{"compound": "potassium yttrium neptunium sulfide (K2Y2NpS6)", "space_group": "C2/m, no. 12", "method": "r2SCAN+rVV10", "ΔH_f [eV/atom]": -2.09}
{"compound": "Be3ZnS2Se2", "space_group": "R3m", "method": "r²SCAN", "ΔH_f [eV/atom]": -0.99}
{"compound": "Sc-Ru-Zn compound ScRuZn5", "space_group": "P4/mmm, no. 123", "method": "PET-OMat-S (machine-learned potential)", "ΔH_f [eV/atom]": -0.13}
{"compound": "iridium nitride (Ir4N)", "space_group": "Pm-3m, no. 221", "method": "DFT-LDA", "ΔH_f [eV/atom]": 0.69}
{"compound": "Ti2LiS3Cl3", "space_group": "P-31m, no. 162", "method": "rev-vdW-DF2", "ΔH_f [eV/atom]": -1.62}
{"compound": "Ag-Cu-In compound Ag2CuIn", "space_group": "F-43m, no. 216", "method": "PET-MAD-S 1.6 (machine-learned potential)", "ΔH_f [eV/atom]": 0.05}
{"compound": "NiFrPS4", "space_group": "I4/mcm, no. 140", "method": "r2SCAN+rVV10", "ΔH_f [eV/atom]": -0.71}
{"compound": "NiHf2O5", "space_group": "Pc", "method": "r2SCAN+U", "ΔH_f [eV/atom]": -3.18}
{"compound": "scandium aluminum silicide (ScAl2Si2)", "space_group": "P-3m1, no. 164", "method": "r²SCAN", "ΔH_f [eV/atom]": -0.32}
{"compound": "Tl3In5Te4", "space_group": "P3m1", "method": "GGA-PBEsol", "ΔH_f [eV/atom]": -0.19}
{"compound": "ZrV4Ru5", "space_group": "P4/mmm", "method": "r²SCAN", "ΔH_f [eV/atom]": -0.36}
{"compound": "Ni-Ga-Sn compound NiGaSn", "space_group": "I4/mmm, no. 139", "method": "r²SCAN", "ΔH_f [eV/atom]": -0.20}
{"compound": "Pd5Y2SiGe", "space_group": "P4mm, no. 99", "method": "HSE", "remark": "doubtful: it includes the strain energy of another functional's geometry", "ΔH_f [eV/atom]": -1.08}
{"compound": "Ga2Ag2SSe3", "space_group": "P1, no. 1", "method": "PET-OMat-S (machine-learned potential)", "ΔH_f [eV/atom]": -0.35}
{"compound": "Mg2Cd2SeTe3", "space_group": "P3m1, no. 156", "method": "PET-OMat-S (machine-learned potential)", "ΔH_f [eV/atom]": -0.73}
{"compound": "Ni-Al-Bi compound Ni3Al2Bi", "space_group": "P-6m2, no. 187", "method": "r²SCAN", "ΔH_f [eV/atom]": -0.23}
{"compound": "iron sulfide (Fe5S6)", "space_group": "P-31c, no. 163", "method": "GGA-PBEsol", "ΔH_f [eV/atom]": -0.50}
{"compound": "niobium nitride (Nb3N2)", "space_group": "R-3c, no. 167", "method": "r²SCAN", "ΔH_f [eV/atom]": -1.13}
{"compound": "Cu-Co-Pt-Ni compound Cu3CoPtNi", "space_group": "P4mm, no. 99", "method": "GGA-PBEsol", "ΔH_f [eV/atom]": 0.08}
{"compound": "Nb-Mo compound NbMo3", "space_group": "Immm, no. 71", "method": "PET-OMat-S (machine-learned potential)", "ΔH_f [eV/atom]": -0.07}
{"compound": "La-Pt-Ga compound LaPt2Ga2", "space_group": "P4/nmm, no. 129", "method": "vdW-DF2", "remark": "doubtful: it includes the strain energy of another functional's geometry", "ΔH_f [eV/atom]": -0.83}
{"compound": "iron aluminum germanide (FeAl2Ge)", "space_group": "I4mm, no. 107", "method": "r²SCAN", "ΔH_f [eV/atom]": 0.02}
{"compound": "Mg6TeSe5", "space_group": "C2/m", "method": "HSE", "remark": "doubtful: it includes the strain energy of another functional's geometry", "ΔH_f [eV/atom]": -1.31}
{"compound": "Tb3Fe5O12", "space_group": "Ia-3d", "method": "r2SCAN+U", "ΔH_f [eV/atom]": -2.60}